Computed values

Tl4InCl5 in I4 by r²SCAN+rVV10 => in-plane electron effective mass m*_ab 0.52 m_e, electron effective mass along c 0.41 m_e
MgMnF4 in Cmmm by r²SCAN+U => electron effective mass along c 0.51 m_e, m_e*[100] 0.53 m_e, electron effective mass along b 0.55 m_e
CuHgMnSnSe₄ in #82 by r²SCAN+rVV10 => in-plane electron effective mass m*_ab 0.61 m_e, electron effective mass along c 3.0 m_e
Ag2AtF·H2O in P21 by r²SCAN+rVV10 => electron effective mass along b 0.14 m_e, effective mass of electrons at an angle of 14° to the crystallographic a axis 0.20 m_e, m_e* at 14° from the ab-plane normal 0.42 m_e
BaGd2PdO5 in P4/mbm by r²SCAN => in-plane electron effective mass m*_ab 4.5 m_e, electron effective mass along c 2.1 m_e
Pt(NO₃)₂ in #14 by r²SCAN+rVV10 => electron effective mass m* along a direction tilted 25° from the reciprocal axis a* 1.4 m_e, electron effective mass along b 2.8 m_e, [101̄]-direction electron mass 3.1 m_e
CuMg₁₄CoO₁₆ in #47 by r²SCAN+U => m_e*[100] 1.5 m_e, electron effective mass along b 24 m_e
YAgS₂ in #113 by r²SCAN => in-plane electron effective mass m*_ab 0.62 m_e, electron effective mass along c 0.40 m_e
C₂₆H₃₂Cd₂N₆O₁₂ in #2 by r²SCAN+rVV10 => effective mass of electrons at an angle of 18° to [011̄] 8.5 m_e, effective mass of electrons at an angle of 8° to the crystallographic a axis 9.7 m_e, conduction-band effective mass 24° off the ac-plane normal 18 m_e
K3YAs2O6 in P-3m1 by r²SCAN => in-plane electron effective mass m*_ab 1.3 m_e, electron effective mass along c 1.2 m_e
Cs2FeGaS4 in C2 by r²SCAN+rVV10 => effective mass of electrons at an angle of 14° to [101̄] 15 m_e, electron effective mass along b 46 m_e
Cu₂ZnSiTe₂S₂ in #5 by r²SCAN => electron effective mass along b 0.18 m_e, m_e* at 20° from c 0.21 m_e, electron effective mass m* along a direction tilted 20° from the reciprocal axis a* 0.22 m_e